Computed values

Formula, Symmetry, Case, Theory, Remark, Result
orthorhombic zinc orthostannate (Zn2SnO4), No. 62, (011) slab, DFT-r2SCAN, -, surface energy γ 0.78 J/m^2
orthorhombic Cr2O3F, No. 74, -, r²SCAN+U, -, ρλ along the worst axis 51.3 ×10⁻¹⁶ Ω m²; degree of spin polarization of the current 100 %
orthorhombic BaZnS2, No. 62, p-type conduction, HSE06 + spin-orbit coupling, -, maximum PF/τ at 300 K 7.9 ×10¹⁰ W/(m K² s); maximum PF/τ at 600 K 20 ×10¹⁰ W/(m K² s); maximum PF/τ at 900 K 33 ×10¹⁰ W/(m K² s)
monoclinic Ta2MoN5, No. 12, -, DFT-r2SCAN, -, ρ 8.74 g/cc; E_hull (compound itself excluded from the hull) 90 meV per atom; cohesive energy E_c 6.61 eV/atom; DOS at E_F 0.22 per eV per atom
monoclinic NH4SbO2, No. 14, -, r²SCAN+rVV10 shifted to the HSE06 gap, -, n_∞ 1.89; ε_inf 3.58; RI at 589 nm 1.95; birefringence in the long-wavelength limit 0.128; birefringence Δn at 589 nm 0.151; Abbe number 23
Mg8PdCu2, C2/m, -, DFT-r2SCAN, -, "palladium 4d occupation number per atom 9.7; palladium 4d band centre (filled states only, Fermi level at zero) -3.28 eV; copper 3d occupation number per atom 9.9; copper 3d band centre (filled states only, Fermi level at zero) -3.19 eV"
cubic Nd3Ni3Sb4, No. 220, -, DFT-r2SCAN, 4f levels left out, calculated band gap 0.00 eV
tetragonal strontium tungstate (SrWO4), No. 141, -, DFT-HSE06, -, calculated smallest valence-to-conduction band gap at the same k-point 6.163 eV; Voigt–Reuss–Hill shear modulus 23.55 GPa; E_Hill 62.94 GPa; C11 123.5 GPa; C12 21.39 GPa; C13 37.99 GPa
cubic HfCoIrGa, No. 216, -, DFT-r2SCAN, -, interband ε_2 at 3 eV 17; interband ε_2 at 5 eV 15
orthorhombic RbK2PbCl5, No. 71, -, r²SCAN shifted to the HSE06 gap + spin-orbit coupling, -, real part of the refractive index for E ∥ a at 589 nm 1.87; refractive index for 589 nm light polarised parallel to the b-axis 1.72; index of refraction for c-polarized light (589 nm) 1.75
tetragonal Mg2CdZnSe4, No. 121, selenium vacancy (V_{Se}), r²SCAN+rVV10 with HSE06 band edges, -, transition level (+2/0) above E_v 1.37 eV; transition level (+2/0) below E_c 1.34 eV
hexagonal NaFeH3, No. 194, "(11-20) slab, 10.0 Å thick film", TASK, -, density of states within about 0.2 eV of the Fermi energy 0.263 states/eV per atom; spin polarisation in the vicinity of the Fermi level -62.46 %; largest atomic spin magnetic moment 2.381 μB
orthorhombic Sc7Pd2Te2, No. 44, (010) slab, DFT-r2SCAN, -, surface energy γ 0.89 J/m^2
Ag2CdGeS4, Pna21, -, r²SCAN shifted to the HSE06 gap, -, real part of the refractive index for E ∥ a at 589 nm 2.70; refractive index for 589 nm light polarised parallel to the b-axis 2.72; index of refraction for c-polarized light (589 nm) 2.75
P-3m1 La2O2Se(0001) on R-3m Bi2Se3(0001), -, -, r²SCAN+rVV10, -, work per unit area to separate the interface into two free surfaces 0.44 J/m^2; shortest interatomic distance across the interface 3.38 Å; potential step due to the interface dipole -0.18 eV
Ba(SCN)2, C2/c, electrons, r²SCAN + spin-orbit coupling, -, Seebeck coefficient α for a doping density of 1e+18/cm³ at 900 K -793 μV K⁻¹; Seebeck coefficient α for a doping density of 1e+19/cm³ at 900 K -595 μV K⁻¹; Seebeck coefficient α for a doping density of 1e+20/cm³ at 900 K -396 μV K⁻¹; Seebeck coefficient α for a doping density of 1e+21/cm³ at 900 K -197 μV K⁻¹
tetragonal La2Au3Ga4Sn, No. 115, -, DFT-r2SCAN, -, electronic density of states at the Fermi level N(E_F) 0.34 per eV per atom
monoclinic Cu2MnS2, No. 5, -, DFT-r2SCAN, -, magnetization M 0.00 μB per atom
trigonal Y3AsSe2, No. 164, -, DFT-r2SCAN, -, E_f -1.99 eV/atom
orthorhombic BaSr5Zn6, No. 65, -, DFT-r2SCAN, -, shear modulus of elasticity 17.9 GPa; Young's modulus 44.0 GPa; Poisson's ratio ν 0.23; ρ 4.45 g/cc; bulk modulus of elasticity 27.0 GPa; A_U 0.08
Ta2MoCo, P4/mmm, -, PET-OMat-S (machine-learned potential), without LO-TO splitting, highest optical phonon frequency at Γ 244 cm-1
monoclinic C5H4MgN2O5, No. 4, -, r²SCAN and r²SCAN+rVV10, signs depend on the cell's orientation, purely electronic Pockels coefficient r63 -0.60 pm/V; purely electronic Pockels coefficient r52 -0.50 pm/V; purely electronic Pockels coefficient r41 -0.70 pm/V; purely electronic Pockels coefficient r22 0.44 pm/V; purely electronic Pockels coefficient r43 0.71 pm/V; purely electronic Pockels coefficient r32 0.56 pm/V
tetragonal YIrCuGe2, No. 119, -, DFT-r2SCAN, -, V_zz(Y) -1.94 ×10²¹ V/m²; asymmetry parameter η of the Y EFG tensor 0.00; V_zz(Cu) 3.13 ×10²¹ V/m²; asymmetry parameter η of the Cu EFG tensor 0.00; magnitude of C_Q(Cu) 16.7 MHz; position of the highest-frequency peak in the copper NQR spectrum 8.33 MHz
monoclinic Co2TeO3, No. 15, -, r²SCAN+U, -, E_hull 250 meV per atom; ρ 5.79 g/cc; ΔH_f (incl. SOC) -0.886 eV/atom